First-principles data

Within r2SCAN, CoRh2Zn in P4/mmm, #123 is found to have a unit cell volume of 52.68 Å³ and a number of formula units Z of 1.
In in C2/m, #12 was studied in PBEsol, where its unit cell volume (6 atoms) equals 153.5 Å³.
Mg2O5Sc2 in Cmcm, #63 was studied in r2SCAN, where its unit cell volume equals 373.0 Å³ and its number of atoms in the cell equals 36.
Na4Al4As3P in P1 was studied in PET-OMAD-S (machine-learned potential), where its unit cell volume (12 atoms) equals 272.2 Å³.
Ga4Ta3 in Immm, #71 was studied in BEEF-vdW, where its unit cell volume (Z = 2) equals 231.8 Å³.
Within HSE06, PbZn3SSe3 in Pmm2 is found to have a unit cell volume (Z = 1) of 204.7 Å³.
Within r2SCAN, Hf2Sb in C2/m is found to have a unit cell volume (Z = 4) of 268.9 Å³.
Mg2PtZn in P63/mmc was studied in PBEsol, where its unit cell volume equals 139.9 Å³, its number of atoms in the cell equals 8 and its volume per atom equals 17.48 Å³.
AuCsHg3Yb in P3m1, #156 was studied in PBEsol, where its unit cell volume equals 180.7 Å³ and its number of formula units Z equals 1.
Within r2SCAN, Hf2Pd in I4/mmm, #139 is found to have a unit cell volume (Z = 2) of 115.6 Å³.
Within PBEsol, CoNi in P4/nmm is found to have a unit cell volume of 82.86 Å³, a number of atoms in the cell of 8 and a volume per atom of 10.36 Å³.
Within r2SCAN, F2Fe2O8STe in C2, #5 (remark: not the ground state) is found to have a unit cell volume (28 atoms) of 356.6 Å³.
AsBIn2P2 in P3m1, #156 was studied in PBEsol+D3(BJ), where its unit cell volume equals 124.4 Å³, its number of atoms in the cell equals 6 and its volume per atom equals 20.74 Å³.
LaLuMgO4 in I4mm, #107 was studied in PBEsol, where its unit cell volume (Z = 2) equals 173.6 Å³ and its volume per atom equals 12.40 Å³.
Within PBE, As4HfIr3Rh3 in Amm2, #38 is found to have a unit cell volume (Z = 2) of 350.2 Å³.
Within r2SCAN+D3(BJ), TiTaS2Te2 in P3m1 is found to have a unit cell volume of 138.1 Å³ and a number of atoms in the cell of 6.